[r2SCAN+rVV10 with HSE06 band edges] hexagonal GaN(11-20) on cubic C(100) (remark: this method missed its lab check): conduction offset (film less substrate) = -3.53 eV; vs measured: C on GaN: Schottky barrier for electrons 0.73 eV (transferred CVD graphene contact, zero bias, thermionic emission J-V-T)
[r2SCAN+rVV10] I-42d CuGaSe2(110) on Fd-3m Ge(110) (remark: this method missed its lab check): conduction offset (film less substrate) = -0.27 eV
[r2SCAN+rVV10 with HSE06 band edges] AlSb(110) on rhombohedral GeTe(11-20): conduction offset (film less substrate) = 0.547 eV
[r2SCAN+rVV10 with HSE06 band edges] Mg2Ge(111) on cubic C(111): conduction offset (film less substrate) = -3.81 eV
[r2SCAN+rVV10 with dielectric-dependent hybrid r2SCAN band edges] AlP(110) on CuGaSe2(110) (remark: this method missed its lab check): conduction offset (film less substrate) = 0.31 eV